First-principles data

Ga3 N3 O1 Zn1 (P1), holes by HSE06 + spin-orbit coupling => absolute Seebeck coefficient S(T = 900 K) at doping level N = 1e+18 cm⁻³ 780 uV/K, absolute Seebeck coefficient S(T = 900 K) at doping level N = 1e+19 cm⁻³ 582 uV/K, absolute Seebeck coefficient S(T = 900 K) at doping level N = 1e+20 cm⁻³ 385 uV/K, absolute Seebeck coefficient S(T = 900 K) at doping level N = 1e+21 cm⁻³ 200 uV/K
Fe1 Ni2 O4 (Fd$\bar{3}$m) by r²SCAN+U => zz component of the Ni electric-field-gradient tensor in its principal axis system -0.63 ×10²¹ V/m², asymmetry parameter η of the Ni EFG tensor 0.00, magnitude of C$_{Q}$(Ni) 2.47 MHz, highest zero-field quadrupole resonance frequency of the Ni nuclei 1.23 MHz, zz component of the Fe electric-field-gradient tensor in its principal axis system 0.00 ×10²¹ V/m², zz component of the O electric-field-gradient tensor in its principal axis system -0.19 ×10²¹ V/m²
Cu1 La1 S2 Se1 Sr1 (Cmcm) by r²SCAN+rVV10 => zz component of the Se electric-field-gradient tensor in its principal axis system -10.2 ×10²¹ V/m², asymmetry parameter η of the Se EFG tensor 0.88, zz component of the S electric-field-gradient tensor in its principal axis system 5.18 ×10²¹ V/m², asymmetry parameter η of the S EFG tensor 0.02, magnitude of C$_{Q}$(S) 8.70 MHz, highest zero-field quadrupole resonance frequency of the S nuclei 4.35 MHz
film of CuAl$_{2}$(211) (I4/mcm) on AlSb(110) (F$\bar{4}$3m) by r²SCAN+rVV10 => shortest interatomic distance across the interface 2.37 Å, interface dipole (ID) -0.175 eV
amorphous La50Si28Al22 oxide by a learned potential => mass density 4.700 g cm⁻³, total atomic number density 68.261 atoms/nm³, mean cation co-ordination number 5.646
Al1 H6 Li1 Mg1 (P321) by DFT (r2SCAN) => shear modulus 35.0 GPa, E 84.3 GPa, Poisson's ratio 0.20, ρ 1.35 g cm⁻³, bulk modulus of elasticity 47.4 GPa, universal anisotropy index A^U 0.06
Ag1 Ba6 Bi2 I3 (C2/m) by r²SCAN+rVV10 => average Bader volume per Ba atom 32.1 Å³, average Bader volume per Ag atom 51.7 Å³, average Bader volume per Bi atom 61.6 Å³, average Bader volume per I atom 55.8 Å³
Mn5SnO12 (C2/m) by r²SCAN+U+rVV10 => shear modulus 52.6 GPa, E 129 GPa, Poisson's ratio 0.23, ρ 4.98 g cm⁻³, bulk modulus of elasticity 44.3 GPa, universal anisotropy index A^U 11